r2SCAN predicts that beta-Hf2O(PO4)2 (at 600 K) has a κ_lat (a axis) of 3.9 W/mK, a κ_L,b of 2.7 W/mK and a lattice thermal conductivity along [001] of 2.8 W/mK.

r²SCAN+rVV10 predicts that D019 WCo3 (-3% biaxial strain in the (10-10) plane) has a net spin moment of 0.32 μB/atom.